Computed values

Q: What does HSE06 give for a Mg vacancy in tilasite (CaMgAsO4F)?
A: The transition level ε(3+/2+) measured from the VBM is 0.57 eV, the transition level ε(3+/2+) measured down from the CBM is 5.75 eV, the transition level ε(2+/2-) measured from the VBM is 1.71 eV and the transition level ε(2+/2-) measured down from the CBM is 4.61 eV.

Q: What does r2SCAN with HSE06 band edges give for a Cr atom occupying a Sc lattice site in zircon-type scandium orthovanadate (No. 141)?
A: The transition level ε(0/-) measured from the VBM is 3.75 eV.

Task: estimate the HSE06 result for O vacancy in amorphous ZrO2 (mean over sites) (remark: this method failed its lab check; a learned potential made the glass; the carrier often lies away from the defect).
Answer: transition level ε(0/2-) measured from the VBM 4.70 eV, transition level ε(0/2-) measured down from the CBM 0.51 eV, transition level ε(+/2-) measured from the VBM 4.58 eV and transition level ε(+/2-) measured down from the CBM 0.63 eV

Q: What does HSE06 give for H vacancy in C4H5N9Zn (P21/c) (site 4e at 0.15 0.63 0.75)?
A: The transition level ε(+/0) measured from the VBM is 2.15 eV, the transition level ε(+/0) measured down from the CBM is 3.47 eV, the transition level ε(0/-) measured from the VBM is 4.16 eV and the transition level ε(0/-) measured down from the CBM is 1.47 eV.

Q: What does HSE06 give for a C atom occupying a P lattice site in AlSr2GeP (No. 11)?
A: The transition level ε(0/-) measured from the VBM is 0.27 eV and the transition level ε(0/-) measured down from the CBM is 0.41 eV.

Task: estimate the r²SCAN result for a Ta atom occupying an In site in melt-quenched amorphous indium-gallium-zinc-oxygen (14.3 at.% In, 14.3 at.% Ga, 14.3 at.% Zn and 57.1 at.% O) (mean over sites) (remark: the same calculation in HSE06 failed its lab check; a learned potential made the glass; only 1 of 6 sites gave a value).
Answer: transition level ε(2+/+) measured from the VBM 1.93 eV and transition level ε(+/0) measured from the VBM 1.82 eV

Q: What does r2SCAN with HSE06 band edges give for Al vacancy in GaAl3P4 (P-43m) (remark: further charges may be stable)?
A: The transition level ε(3+/+) measured from the VBM is 0.76 eV, the transition level ε(3+/+) measured down from the CBM is 1.56 eV, the transition level ε(+/-) measured from the VBM is 1.06 eV, the transition level ε(+/-) measured down from the CBM is 1.25 eV, the transition level ε(2-/3-) measured from the VBM is 1.75 eV and the transition level ε(2-/3-) measured down from the CBM is 0.56 eV.

Task: estimate the r2SCAN with HSE06 band edges result for O vacancy in Ta2O3(TeO3)2 (P21/c) (site 4e at 0.28 0.07 0.91) (remark: further charges may be stable).
Answer: transition level ε(2+/0) measured from the VBM 2.76 eV and transition level ε(2+/0) measured down from the CBM 1.92 eV